First-principles data

crystal; space group; case; functional; result; measured
WPd2; Immm; -; PET-OMAD-S (machine-learned potential); "frequency of the lowest Γ-point optical mode (negative values denote imaginary frequencies) 121.2 1/cm; isotropically averaged linear thermal expansion coefficient (TEC) at room temperature 7.736 ×10⁻⁶ K⁻¹; Grüneisen γ(300 K) 2.144; Cp at room temperature 72.30 J/(mol K); S at 298.15 K 102.09 J/(mol K)"; -
orthorhombic Ag3TiF8; C222; -; r²SCAN; "ΔE_hull 73 meV per atom; atomisation energy per atom 3.90 eV atom⁻¹; DOS at the Fermi level 0.40 per eV per atom; unenhanced Sommerfeld coefficient γ 11.3 mJ/(mol K²); crystallographic density Dx 4.21 g/cm^3"; -
L12 ZrRh3; -; -; GGA-PBEsol; "frequency of the lowest Γ-point optical mode (negative values denote imaginary frequencies) 157.3 1/cm; isotropically averaged linear thermal expansion coefficient (TEC) at room temperature 8.156 ×10⁻⁶ K⁻¹; Grüneisen γ(300 K) 2.170; Cp at room temperature 98.44 J/(mol K); S at 298.15 K 130.08 J/(mol K)"; -
orthorhombic La5Pt6In11; Cmmm; -; r²SCAN; "ΔE_hull 9 meV per atom; atomisation energy per atom 4.53 eV atom⁻¹; DOS at the Fermi level 0.25 per eV per atom; unenhanced Sommerfeld coefficient γ 12.8 mJ/(mol K²); crystallographic density Dx 10.03 g/cm^3; ΔHf (incl. SOC) -0.874 eV atom⁻¹"; -
monoclinic Na4CuAuAs2; C2/m; -; r²SCAN; "vibrational contribution to the entropy at 50 K 42.4 J/(mol K); vibrational contribution to the entropy at 100 K 120.0 J/(mol K); vibrational contribution to the entropy at 200 K 235.2 J/(mol K); vibrational contribution to the entropy at 298 K 310.4 J/(mol K); vibrational contribution to the entropy at 600 K 446.4 J/(mol K); vibrational contribution to the entropy at 1000 K 548.0 J/(mol K)"; -
tetragonal FrFe2F6; I4_1/amd; -; r2SCAN+U; "ΔE_hull 14 meV per atom; DOS at the Fermi level 0.35 per eV per atom; unenhanced Sommerfeld coefficient γ 7.47 mJ/(mol K²); crystallographic density Dx 5.08 g/cm^3; ΔHf (incl. SOC) -2.737 eV atom⁻¹"; -
orthorhombic MgSnAsP; I2_12_12_1; -; a learned potential, harmonic, on a structure that the potential relaxed and DFT didn't; "MLIP ratio of the top to the bottom of the first phonon gap (1 if gapless) 1.05; ZPE (MLIP) 38.6 meV per atom; vibrational contribution to the entropy at T = 298 K (ML potential) 122.8 J/(mol K)"; -
MgZrInGa; Pmmm; -; r²SCAN; "ΔE_hull 42 meV per atom; atomisation energy per atom 3.56 eV atom⁻¹; DOS at the Fermi level 0.30 per eV per atom; unenhanced Sommerfeld coefficient γ 2.84 mJ/(mol K²); crystallographic density Dx 6.33 g/cm^3"; -
monoclinic Ta3Mo7; C2/m; -; r²SCAN; "ΔE_hull 21 meV per atom; atomisation energy per atom 6.47 eV atom⁻¹; DOS at the Fermi level 0.46 per eV per atom; unenhanced Sommerfeld coefficient γ 10.9 mJ/(mol K²); crystallographic density Dx 12.42 g/cm^3; ΔHf (incl. SOC) -0.148 eV atom⁻¹"; -
olivine-type lithium zinc chloride (Li2ZnCl4); -; -; r²SCAN; "vibrational contribution to the entropy at 50 K 25.9 J/(mol K); vibrational contribution to the entropy at 100 K 79.1 J/(mol K); vibrational contribution to the entropy at 200 K 168.7 J/(mol K); vibrational contribution to the entropy at 298 K 231.0 J/(mol K); vibrational contribution to the entropy at 600 K 348.6 J/(mol K); vibrational contribution to the entropy at 1000 K 436.8 J/(mol K)"; -
tetragonal CaPd4Sb2; P4_2/mnm; -; r²SCAN; "ΔE_hull 27 meV per atom; atomisation energy per atom 4.03 eV atom⁻¹; DOS at the Fermi level 0.50 per eV per atom; unenhanced Sommerfeld coefficient γ 8.33 mJ/(mol K²); crystallographic density Dx 8.61 g/cm^3; ΔHf (incl. SOC) -0.657 eV atom⁻¹"; -
orthorhombic disodium ditungstate (Na2W2O7); Ima2; -; a learned potential, harmonic, at constant volume, without any electrons' part, on a structure that the potential relaxed and DFT didn't; lattice specific heat Cv at 298 K (harmonic phonons, ML potential) 209 J/(mol K); Na2W2O7 (Cmce): heat capacity = 214.3 J/(mol K) (296.26 K)
trigonal Ba3PbFe2O9; P-3m1; -; r2SCAN+U; "ΔE_hull 48 meV per atom; DOS at the Fermi level 0.14 per eV per atom; unenhanced Sommerfeld coefficient γ 4.8 mJ/(mol K²); crystallographic density Dx 7.21 g/cm^3; ΔHf (incl. SOC) -2.076 eV atom⁻¹"; -
Li2U3O7(PO4)2; I41/amd; -; r²SCAN; "isochoric molar heat capacity at 50 K 86 J/(mol K); isochoric molar heat capacity at 100 K 194 J/(mol K); isochoric molar heat capacity at 200 K 319 J/(mol K); isochoric molar heat capacity at 298 K 389 J/(mol K); isochoric molar heat capacity at 600 K 488 J/(mol K); isochoric molar heat capacity at 1000 K 524 J/(mol K)"; -
ScCo4Sn6; I-42m; -; r²SCAN; "ΔE_hull 56 meV per atom; atomisation energy per atom 3.94 eV atom⁻¹; DOS at the Fermi level 0.42 per eV per atom; unenhanced Sommerfeld coefficient γ 10.8 mJ/(mol K²); crystallographic density Dx 8.16 g/cm^3; ΔHf (incl. SOC) -0.075 eV atom⁻¹"; -
cubic MgAuSb; F-43m; -; r²SCAN; "isotropically averaged linear thermal expansion coefficient (TEC) at room temperature 14.45 ×10⁻⁶ K⁻¹; Grüneisen γ(300 K) 1.960; Cp at room temperature 73.98 J/(mol K); S at 298.15 K 118.89 J/(mol K)"; -
tetragonal Nb2Al; I4/mcm; -; PBEsol+DMFT; Sommerfeld parameter γ 5.559 mJ/(mol K²); -
monoclinic Sc4GeTe4; C2/m; -; r2SCAN+rVV10; "vibrational contribution to the entropy at 50 K 37.8 J/(mol K); vibrational contribution to the entropy at 100 K 117.9 J/(mol K); vibrational contribution to the entropy at 200 K 243.9 J/(mol K); vibrational contribution to the entropy at 298 K 327.6 J/(mol K); vibrational contribution to the entropy at 600 K 479.7 J/(mol K); vibrational contribution to the entropy at 1000 K 594.0 J/(mol K)"; -
rhombohedral W3Mo; R-3m; -; r²SCAN; "ΔE_hull 3 meV per atom; atomisation energy per atom 7.38 eV atom⁻¹; DOS at the Fermi level 0.42 per eV per atom; unenhanced Sommerfeld coefficient γ 3.92 mJ/(mol K²); crystallographic density Dx 16.96 g/cm^3; ΔHf (incl. SOC) 0.005 eV atom⁻¹"; -
orthorhombic Ac3Au2; Pnma; -; r²SCAN; "ΔE_hull 48 meV per atom; atomisation energy per atom 4.17 eV atom⁻¹; DOS at the Fermi level 0.86 per eV per atom; unenhanced Sommerfeld coefficient γ 10.15 mJ/(mol K²); crystallographic density Dx 10.35 g/cm^3; ΔHf (incl. SOC) -0.704 eV atom⁻¹"; -
TiFe; Cmmm; on the lattice of MnFe; PBEsol+DMFT; Sommerfeld parameter γ 10.068 mJ/(mol K²); unstrained TiFe (CsCl type, Pm-3m): Sommerfeld coefficient = 0.18 mJ/(mol K²) (annealed)
Hf4ZrTiN2; C2/m; -; PBEsol+DMFT; Sommerfeld parameter γ 11.744 mJ/(mol K²); -
V5Fe2; C2/m; -; r²SCAN; "ΔE_hull 18 meV per atom; atomisation energy per atom 4.74 eV atom⁻¹; DOS at the Fermi level 0.70 per eV per atom; unenhanced Sommerfeld coefficient γ 11.55 mJ/(mol K²); crystallographic density Dx 6.85 g/cm^3"; -
tetragonal La2Cu4GaAl3; P-4m2; -; r²SCAN; "ΔE_hull 62 meV per atom; atomisation energy per atom 4.12 eV atom⁻¹; DOS at the Fermi level 0.68 per eV per atom; unenhanced Sommerfeld coefficient γ 16.0 mJ/(mol K²); crystallographic density Dx 6.09 g/cm^3"; -